Sn₃ZnZr₅ (space group P6₃/mcm)
functional: PBEsol, quasi-harmonic to first order, at constant pressure, with the electrons' part, if any
isobaric heat capacity Cp at 300 K (PBEsol): 221.4 J/(mol K)

RhRuSb₂ (space group P2₁/m), element: Sb
functional: a learned potential, harmonic, on a structure that the potential relaxed and DFT didn't
upper-to-lower edge frequency ratio of the lowest phonon band gap (machine-learning potential, 1 if no gap): 1
vibrational zero-point energy calculated with a machine learning force field: 30.1 meV/atom
vibrational contribution to the entropy at T = 298 K (ML potential): 134.0 J/(mol K)
Sb-projected average phonon frequency ⟨ω⟩ (ML potential): 158 cm⁻¹
single-axis rms vibrational amplitude of antimony at 298 K with a machine learning interatomic potential: 0.065 Å

B2 CuY
functional: PET-OMAD-S (machine-learned potential)
average linear thermal expansion coefficient at 300 K: 14.40 ppm/°C
Grüneisen coefficient at a temperature of 300 K: 1.554
CP(T = 300 K): 49.60 J/(mol K)
S_298.15: 85.08 J/(mol K)

TaLaON₂ (space group Pmc2₁)
functional: r2SCAN, harmonic
upper bound over lower bound of the lowest forbidden phonon frequency range (DFT-r2SCAN, 1 if there is none): 1
zero-point energy (r2SCAN): 60.7 meV/atom
lattice vibrational entropy (r2SCAN, T = 298 K): 115.5 J/(mol K)

NaCl-type SnAs
functional: PBEsol, quasi-harmonic to first order, at constant pressure
isobaric heat capacity Cp at 300 K (PBEsol): 50.8 J/(mol K)

Mg₂BaAs₂ (space group I4/mmm), element: Ba
functional: PBEsol, harmonic, at constant volume
vibrational heat capacity at 298 K from PBEsol harmonic phonon calculations: 117.0 J/(mol K)

Yb4Pd7Ge6 (space group Im-3m)
functional: a learned potential, quasi-harmonic to first order, at constant pressure, on a structure that the potential relaxed and DFT didn't
constant-pressure heat capacity at 300 K from a machine-learning potential: 416 J/(mol K)

Co₃ScC (space group Pm3̄m)
functional: r2SCAN, harmonic, at constant volume
lattice specific heat at 298 K in the harmonic approximation (r2SCAN): 104.5 J/(mol K)

Ag (space group Fm3̄m)
functional: PBEsol
average linear thermal expansion coefficient at 300 K: 16.66 ppm/°C
Grüneisen coefficient at a temperature of 300 K: 2.447
CP(T = 300 K): 25.31 J/(mol K)
S_298.15: 41.19 J/(mol K)
experimental value: linear thermal expansion coefficient 20 10⁻⁶/K (273 to 373 K), Grüneisen parameter 2.47 (at normal volume (V/V0 = 1)), heat capacity 25.351 J/(mol K) (fcc, 298 K), standard entropy 42.6 J/(mol K) (fcc, 298 K)

Pd (space group Fm3̄m)
functional: PBEsol
average linear thermal expansion coefficient at 300 K: 10.29 ppm/°C
Grüneisen coefficient at a temperature of 300 K: 2.208
CP(T = 300 K): 25.60 J/(mol K)
S_298.15: 35.88 J/(mol K)
experimental value: linear thermal expansion coefficient 11.8 10⁻⁶/K (273 to 373 K), Grüneisen parameter 2.26, heat capacity 26 J/(mol K) (fcc, 298 K), standard entropy 37 J/(mol K)

Cs2GeI3Cl (space group Cmc21)
functional: a learned potential, harmonic, at constant volume, on a structure that the potential relaxed and DFT didn't
constant-volume heat capacity CV at 298 K (MLIP, harmonic approximation): 171.5 J/(mol K)

antifluorite Li₂Se
functional: PET-OMAD-S (machine-learned potential)
average linear thermal expansion coefficient at 300 K: 25.52 ppm/°C
Grüneisen coefficient at a temperature of 300 K: 1.260
CP(T = 300 K): 67.38 J/(mol K)
S_298.15: 76.83 J/(mol K)
experimental value: heat capacity 71.47 J/(mol K) (298.15 K), standard entropy 71.2 J/(mol K) (298 K)

Zr₂MgCaN₄ (space group R3̄m)
functional: PBEsol, harmonic
upper bound over lower bound of the lowest phononic bandgap from DFT-PBEsol (taken as 1 without a gap): 1
phonon zero-point energy (ZPE) with the PBEsol functional: 64.7 meV/atom
vibrational entropy at 298 K (PBEsol): 141.6 J/(mol K)

CaB2C2 (space group I4/mcm)
functional: PBEsol, quasi-harmonic to first order, at constant pressure, with the electrons' part, if any
isobaric heat capacity Cp at 300 K (PBEsol): 70.0 J/(mol K)

KAg3S2 (space group P-3m1), element: K
functional: r2SCAN, harmonic, at constant volume
lattice specific heat at 298 K in the harmonic approximation (r2SCAN): 141.6 J/(mol K)

Ir2HgTe (space group P-6m2), element: Te
functional: PET-OMAD, harmonic (on a structure that the potential relaxed and DFT didn't)
upper-to-lower edge frequency ratio of the lowest phonon band gap (machine-learning potential, 1 if no gap): 1
vibrational zero-point energy calculated with a machine learning force field: 21.9 meV/atom
vibrational contribution to the entropy at T = 298 K (ML potential): 168.0 J/(mol K)
constant-volume heat capacity CV at 298 K (MLIP, harmonic approximation): 96.8 J/(mol K)
Te-projected average phonon frequency ⟨ω⟩ (ML potential): 145 cm⁻¹
single-axis rms vibrational amplitude of tellurium at 298 K with a machine learning interatomic potential: 0.077 Å

orthorhombic perovskite VNaF₃
functional: harmonic phonons (r2SCAN+U, with PBEsol+U's Born charges)
upper limit over lower limit of the lowest-frequency gap in the r2SCAN+U phonon spectrum (set to 1 without a gap): 1.02
zero-point energy (r2SCAN+U): 47.7 meV/atom
S_vib (298 K, r2SCAN+U): 124.5 J/(mol K)
vibrational heat capacity Cv at 298 K from r2SCAN+U harmonic phonons: 108.0 J/(mol K)

rock-salt SrO (space group Fm-3m)
functional: LDA
average linear thermal expansion coefficient at 300 K: 11.23 ppm/°C
Grüneisen coefficient at a temperature of 300 K: 1.553
CP(T = 300 K): 45.28 J/(mol K)
S_298.15: 53.06 J/(mol K)
experimental value: linear thermal expansion coefficient 13.95 10⁻⁶/K (cubic, 298 to 1473 K), Grüneisen parameter 1.743 (rock salt, 298 K, thermodynamic, from expansion, bulk modulus and heat capacity), heat capacity 44.5 J/(mol K) (298.15 K), standard entropy 54.4 J/(mol K) (298 K)

Zr₃C₂ (space group C2/m)
functional: PBEsol, quasi-harmonic to first order, at constant pressure, with the electrons' part, if any
isobaric heat capacity Cp at 300 K (PBEsol): 101.0 J/(mol K)

wurtzite BN, at 16 GPa
functional: PET-OMAD-S (machine-learned potential)
lowest zone-center optical phonon frequency (negative if imaginary): 442.0 cm⁻¹
average linear thermal expansion coefficient at 300 K: 1.179 ppm/°C
linear thermal expansion coefficient perpendicular to the c axis at 300 K: 1.012 ppm/°C
αc at 300 K: 1.513 ppm/°C
Grüneisen coefficient at a temperature of 300 K: 0.652
CP(T = 300 K): 16.036 J/(mol K)
experimental value: BN (wurtzite, P63mc) at ambient pressure: linear thermal expansion coefficient 2.7 10⁻⁶/K (296 K), linear thermal expansion coefficient 2.3 10⁻⁶/K (in the basal plane, 300 K), linear thermal expansion coefficient 2.7 10⁻⁶/K (along c, 300 K), heat capacity 16.63 J/(mol K) (298 K)

niggliite (SnPt), at 2 GPa
functional: PBEsol
S_298.15: 82.26 J/(mol K)

ZrAsP (space group P4/nmm)
functional: a learned potential, harmonic, at constant volume, on a structure that the potential relaxed and DFT didn't
constant-volume heat capacity CV at 298 K (MLIP, harmonic approximation): 68.4 J/(mol K)

ordered In₀.₅Sc₀.₅N (space group P3m1)
functional: PBEsol
lowest zone-center optical phonon frequency (negative if imaginary): 121.2 cm⁻¹
mean high-frequency relative permittivity: 6.930
average linear thermal expansion coefficient at 300 K: 3.128 ppm/°C
Grüneisen coefficient at a temperature of 300 K: 0.592
CP(T = 300 K): 38.42 J/(mol K)
S_298.15: 40.34 J/(mol K)

Sr3NBi (space group Pm-3m)
functional: PET-OMAD-S (machine-learned potential)
lowest zone-center optical phonon frequency (negative if imaginary): 71.56 cm⁻¹
average linear thermal expansion coefficient at 300 K: 17.77 ppm/°C
Grüneisen coefficient at a temperature of 300 K: 1.764
CP(T = 300 K): 121.45 J/(mol K)
S_298.15: 204.60 J/(mol K)

GaBAs₂ (space group R3m)
functional: PET-OMAD-S (machine-learned potential)
lowest zone-center optical phonon frequency (negative if imaginary): 77.22 cm⁻¹
average linear thermal expansion coefficient at 300 K: 6.107 ppm/°C
linear thermal expansion coefficient perpendicular to the c axis at 300 K: 6.834 ppm/°C
αc at 300 K: 4.652 ppm/°C
Grüneisen coefficient at a temperature of 300 K: 0.815
CP(T = 300 K): 85.04 J/(mol K)

ordered CuI₀.₂₅Br₀.₇₅ (space group P4̄3m)
functional: PET-OMAD-S (machine-learned potential)
average linear thermal expansion coefficient at 300 K: 12.84 ppm/°C
Grüneisen coefficient at a temperature of 300 K: 1.149
CP(T = 300 K): 49.08 J/(mol K)
S_298.15: 89.42 J/(mol K)

ZnTe (space group F4̄3m), at 2 GPa
functional: PBEsol
average linear thermal expansion coefficient at 300 K: 5.988 ppm/°C
Grüneisen coefficient at a temperature of 300 K: 0.726
CP(T = 300 K): 48.04 J/(mol K)
S_298.15: 80.60 J/(mol K)
experimental value: ZnTe (F-43m) at ambient pressure: heat capacity 11.9 cal/(mol K); ZnTe (cubic, F-43m) at ambient pressure: linear thermal expansion coefficient 8.19 10⁻⁶/K (283 K); ZnTe (zincblende, F-43m) at ambient pressure: Grüneisen parameter 0.07 (low-temperature limit, from thermal expansion), standard entropy 77.8 J/(mol K) (298 K)

CdCN₂ (space group R3̄m)
functional: PET-MAD, quasi-harmonic to first order, at constant pressure (on a structure that the potential relaxed and DFT didn't)
constant-pressure heat capacity at 300 K from a machine-learning potential: 70.8 J/(mol K)

MgLa₃O (space group Pm3̄m)
functional: PBEsol, quasi-harmonic to first order, at constant pressure, with the electrons' part, if any
isobaric heat capacity Cp at 300 K (PBEsol): 121.5 J/(mol K)

SnOsZr (space group P6̄2m), element: Sn
functional: a learned potential, harmonic, at constant volume, on a structure that the potential relaxed and DFT didn't
constant-volume heat capacity CV at 298 K (MLIP, harmonic approximation): 71.4 J/(mol K)

WSrBa₂O₆ (space group P2₁/c)
functional: PET-MAD corrected by r2SCAN, by thermodynamic integration
temperature of fusion (T_fus): 1858 K
heat of fusion by a potential corrected by DFT: 186 kJ/mol
ΔV/V on melting (DFT-corrected MLIP): 24.3 %
experimental value: WSrBa2O6 (phase not stated): melting point 1400 °C

ScCuBaTe₃ (space group Cmcm), temperature: 300
functional: self-consistent phonons (a learned potential corrected by r2SCAN, on DFT's structure as the potential relaxed it when warm)
vibrational entropy at 300 K from SCPH with an r2SCAN-corrected machine-learning potential: 264.6 J/(mol K)
lowest temperature of dynamical stability from SCPH with an r2SCAN-corrected MLIP: 0.0 K
SCPH anharmonicity σ at T = 300 K excluding zero-point fluctuations (interatomic potential corrected to the r2SCAN level): 0.29